| Compound | Space group | Theory | Result |
|---|---|---|---|
| rhombohedral KB2TaO6 | R-3 | SevenNet-l3i5 (machine-learned potential) | volume of the unit cell (hexagonal axes) 395.2 Å³; number of formula units Z 3; volume per atom 13.17 Å³ |
| trigonal Tm2O2S | P-3m1 | r2SCAN | volume of the conventional unit cell (Z = 1) 77.55 Å³ |